{"compound": "CaGe2S3", "space_group": "P-3m1", "method": "HSE", "unit cell volume (Z = 1) [Å³]": 126.7}
{"compound": "HfSiV", "space_group": "I4/mmm", "method": "r²SCAN", "unit cell volume (12 atoms) [Å³]": 191.0, "volume per atom [Å³]": 15.92}
{"compound": "CoO4Ta", "space_group": "I41md", "method": "r²SCAN", "unit cell volume [Å³]": 245.5, "number of formula units Z": 4, "volume per atom [Å³]": 10.23}
{"compound": "BeMgO2", "space_group": "I-42d", "method": "MACE-MPA-0 (machine-learned potential)", "unit cell volume [Å³]": 149.5, "number of formula units Z": 4}
{"compound": "Rh5S8Tl", "space_group": "C2/m", "method": "r²SCAN", "unit cell volume [Å³]": 523.0, "number of atoms in the cell": 28}
{"compound": "trigonal lithium hexafluorozirconate", "method": "r2SCAN-L", "unit cell volume [Å³]": 97.40, "number of formula units Z": 1}
{"compound": "Ag3AuBa2Ge4", "space_group": "P-4m2", "method": "GGA-PBEsol", "unit cell volume (Z = 1) [Å³]": 222.2, "volume per atom [Å³]": 22.22}
{"compound": "CaPdPb4", "space_group": "Cmcm", "method": "r²SCAN", "unit cell volume (24 atoms) [Å³]": 667.7, "volume per atom [Å³]": 27.82}
{"compound": "HfSi3", "space_group": "Cmcm", "method": "r²SCAN", "unit cell volume [Å³]": 548.2, "number of atoms in the cell": 32}
{"compound": "AuHf4Ir", "space_group": "P4/mmm", "method": "GGA-PBEsol", "unit cell volume [Å³]": 114.6, "number of atoms in the cell": 6}
{"compound": "SnPtSe4", "space_group": "Imma", "method": "r²SCAN", "unit cell volume [Å³]": 613.7, "number of formula units Z": 4}
{"compound": "HfPtS3Se", "space_group": "Cm", "method": "HSE06+D3(BJ)", "unit cell volume [Å³]": 241.5, "number of atoms in the cell": 12, "volume per atom [Å³]": 20.13}